pseudowollastonite-type BaGeO$_3$ (C2/c, No. 15), Co incorporated on the Ge sublattice, Wyckoff position 8f (0.12, 0.46, 0.25); r2SCAN with HSE06 band edges; (2+/+) double donor level below the conduction band 5.13 eV; (+/0) donor level above the valence band 1.20 eV; (+/0) donor level below the conduction band 4.22 eV; (0/−) acceptor level above the valence band 2.68 eV; (0/−) acceptor level below the conduction band 2.74 eV
Rb2MoO2F4 (Ama2), V on Mo's site; r2SCAN with HSE06 band edges; (+/0) donor level below the conduction band 3.35 eV; (0/−) acceptor level above the valence band 2.37 eV; (0/−) acceptor level below the conduction band 2.74 eV
ZB GaAs, interstitial K atom; DD-RSH-CAM; (+/0) donor level below the conduction band 0.00 eV
CaIn$_2$O$_4$ (Fd-3m, No. 227), native O interstitial; r2SCAN with HSE06 band edges; (2+/+) double donor level below the conduction band 3.42 eV; (+/0) donor level above the valence band 0.90 eV; (+/0) donor level below the conduction band 2.67 eV; (0/−) acceptor level above the valence band 2.82 eV; (0/−) acceptor level below the conduction band 0.74 eV